DFT results

TlCu(SeO4)2 in R-3, rhombohedral; r2SCAN; effective mass of conduction electrons within the a–b plane: 4.0 m_0; electron effective mass along c: 8.8 m_0
thallium strontium telluride Tl4SrTe3 in I4/mcm, tetragonal; r2SCAN+rVV10; shear modulus of elasticity: 16 GPa; tensile modulus: 42 GPa
Zr3Pt3In2Al intermetallic in Amm2, orthorhombic; r2SCAN; total DOS at the Fermi energy calculated with SOC: 0.24 per eV per atom
a-La0.35Al0.33Hf0.32Ox; r2SCAN+rVV10 (remark: a learned potential made the glass; this method failed its lab check; its conductivities tend to be low); κAF(100 K): 0.375 W/(m·K); κAF(150 K): 0.519 W/(m·K); κAF(200 K): 0.627 W/(m·K); κAF(250 K): 0.704 W/(m·K); κAF(400 K): 0.829 W/(m·K); κAF(500 K): 0.868 W/(m·K)